Computed values

With r2SCAN+rVV10, we obtain for Ba₃PtSb₂ in #62 an antimony 5p occupation number per atom of 4.6 and a barycentre of the filled part of the Sb 5p band referenced to the valence band edge E_v of -1.89 eV.